Calculated properties

crystal  symmetry  case  functional  remark  result
a-Al3NO3  -  F atom occupying a N site, average over sites, Fermi level at the valence band maximum, referenced to the F2 and N2 molecules  HSE06 hybrid DFT  this method failed its lab check in oxides; a learned potential made the glass  ΔH_f of the defect, charge state +2 -6.77 eV; ΔH_f of the defect, charge state +1 -2.93 eV; ΔH_f of the defect, charge state 0 -0.07 eV
rhombohedral potassium indium neptunium iodide (KIn2NpI6)  R3  -  r2SCAN+U  -  d_NN(Np–I) 3.12 Å; d_NN(In–I) 3.43 Å; d_NN(K–I) 3.47 Å
GaAlTe2  P-6m2  -  HSE06+SOC  -  undoped Seebeck coefficient at 600 K 71 uV/K
orthorhombic iron boride (Fe5B2)  Cmmm  (010)-oriented surface, top layer Fe, then Fe and Fe and, on the other side, top layer Fe, then B  r2SCAN meta-GGA  -  mean surface excess energy per unit area 2.67 J/m2; tensile surface stress averaged over both faces and all in-plane directions 1.9 N/m
Y4Tc6RuRh  P-3m1  -  r2SCAN meta-GGA  -  incompressibility 174 GPa
KLuSe2  R-3m  -  r2SCAN+rVV10  -  mean Bader charge on potassium atoms 0.79 e; mean Bader charge on lutetium atoms 1.93 e; mean Bader charge on selenium atoms -1.36 e
In5As3Se3  Pmm2  -  HSE06 with spin-orbit coupling where it matters, at 300 K  -  HSE06 electron DOS mass 0.09 m0
Ti4GeN3  P63/mmc  -  r2SCAN meta-GGA  -  frequency-pressure slope of the highest phonon mode 3.8 cm-1/GPa; Grüneisen parameter of the highest-frequency mode 1.50; minimum of −∂ln ω_i/∂ln V over modes with ω_i ≥ 50 cm-1 1.2; bulk modulus (K) 225 GPa
monoclinic CsWP2O8  C2/m  -  r2SCAN+U  -  Cs-site V_zz -4.12 ×10²¹ V/m²; Cs quadrupolar asymmetry parameter η_Q 0.99; magnitude of the Cs quadrupole coupling constant 0.341 MHz; highest ν_NQR(Cs) 0.065 MHz; W-site V_zz -28.1 ×10²¹ V/m²; W quadrupolar asymmetry parameter η_Q 0.40
Pmmn CuTe(001) on P-3m1 CaCd2Sb2(0001)  -  -  r2SCAN+rVV10 with HSE06 band edges  this method failed a lab check: a barrier's change between two metals on one substrate  barrier height Φ_Bn 0.916 eV; barrier height Φ_Bp -0.337 eV
Ba2(BO3)Br  P-3m1  interstitial H  HSE06 hybrid DFT  -  (+/−) charge transition level above the VBM 3.18 eV; (+/−) charge transition level below the CBM 1.71 eV
IrCu5  P4/mmm  -  PET-OMAD-S (machine-learned potential)  -  lowest zone-center optical phonon frequency (negative if imaginary) 79.65 cm^-1
tetragonal MgAg2SiO4  I-42m  -  SevenNet-0 (machine-learned potential)  -  cell volume per atom 13 A^3/atom
Ag2BaS2(0001) on top of As2Te3(001)  -  -  r2SCAN+rVV10 with HSE06 band edges  -  valence band lineup (film measured from the substrate) -0.47 eV; conduction band lineup (film measured from the substrate) 0.86 eV
hexagonal BN(0001) on top of AlF3(10-11)  -  -  r2SCAN+rVV10 with HSE06 band edges  -  valence band lineup (film measured from the substrate) 7.44 eV; conduction band lineup (film measured from the substrate) 2.21 eV
rhombohedral PaRb2Te3O12  R-3m  -  r2SCAN meta-GGA  -  calculated bandgap energy 0.0 eV
tetragonal ordered W0.5Mo0.5Ni7  P4/mmm  -  r2SCAN meta-GGA  -  per-atom electron population of the occupied W(5d) states 5.0; mean energy of the filled tungsten 5d states measured from the Fermi level -3.96 eV; per-atom electron population of the occupied Mo(4d) states 5.4; mean energy of the filled molybdenum 4d states measured from the Fermi level -3.74 eV; per-atom electron population of the occupied Ni(3d) states 8.8; mean energy of the filled nickel 3d states measured from the Fermi level -2.19 eV
bcc W(110)/GdTaO4(010) junction  -  -  r2SCAN+rVV10  -  smallest cross-interface atomic separation 2.11 Å; interfacial dipole shift 1.22 eV
Cd3Zn2STe4  Cm  -2.4% biaxial strain in the (010) plane  HISS  -  calculated minimum direct band gap 2.124 eV; E(ε) − E(0) 9.725 meV per atom; average in-plane stress (tensile positive) -2.174 GPa
monoclinic C7H8Br3N  P21/c  -  r2SCAN+rVV10  -  cell volume per atom 12 A^3/atom
tetragonal ordered Mg0.25Zn0.75Al3  P4/mmm  -  r2SCAN meta-GGA  -  elastic constant C11 119 GPa; elastic constant C12 70.4 GPa; elastic constant C13 66.0 GPa; elastic constant C33 124 GPa; elastic constant C44 36.6 GPa; elastic constant C66 38.6 GPa
orthorhombic intermetallic La5Ga2  Ibam  -  r2SCAN meta-GGA  -  D(E_F) 1.00 per eV per atom
tetragonal ordered ZnSn0.5Si0.5As2  I-4  -  r2SCAN meta-GGA  -  modulus of rigidity 41 GPa; E 102 GPa
trigonal Al2K2Sb2O7  P-3m1  evaluated at temperature T = 300 K  r2SCAN meta-GGA  -  median speed of the phonons responsible for heat conduction along the easiest heat-flow direction 2.8 km s⁻¹